At the r2SCAN+rVV10 level, CsPI<sub>3</sub> in No. 14 shows a calculated E<sub>g</sub> of 1.95 eV.
According to HSE06, BaCaAs<sub>2</sub>O<sub>7</sub> in No. 2 has a calculated E<sub>g</sub> of 5.77 eV.
At the HSE06 level, a configurationally random alloy of Cu<sub>2</sub>HgSiSe<sub>0.417</sub>S<sub>3.583</sub> in No. 31 shows a calculated E<sub>g</sub> of 1.58 eV.
According to r²SCAN, CrGa<sub>2</sub>Se<sub>4</sub> (chromium gallium selenide) in No. 164 (lattice fixed to that of CrGa<sub>2</sub>S<sub>4</sub>) has a calculated E<sub>g</sub> of 0.00 eV.
At the revTPSS level, Li<sub>2</sub>ThGeSe<sub>2</sub>S<sub>2</sub> in No. 10 shows a calculated E<sub>g</sub> of 0.93 eV.
At the v2-sregTM level, the (110) facet of Zr-Pd-Ga compound Zr<sub>2</sub>PdGa in No. 123 (8.5 Å thin film) shows a calculated E<sub>g</sub> of 0.00 eV.
At the HSE06 level, the La-Rh-Ir compound La<sub>3</sub>Rh<sub>7</sub>Ir<sub>2</sub> in No. 166 shows a calculated E<sub>g</sub> of 0.00 eV.
At the r²SCAN level, MgTa2Rh3Sb3 in Cc shows a calculated E<sub>g</sub> of 1.13 eV.
At the HSE06 level, BaMgGe in P4/nmm shows a calculated E<sub>g</sub> of 0.00 eV.
At the HSE06 level, Ga7Se10 in R32 shows a calculated E<sub>g</sub> of 2.55 eV.
According to HSE12s, Sr<sub>2</sub>BiSbO<sub>2</sub>Te<sub>3</sub> in No. 8 has a calculated E<sub>g</sub> of 0.97 eV.
At the PBEsol level, V<sub>2</sub>WO<sub>8</sub> (vanadium tungsten oxide) in No. 35 (under biaxial strain of -0.5% in the (001) plane) shows a calculated E<sub>g</sub> of 0.85 eV.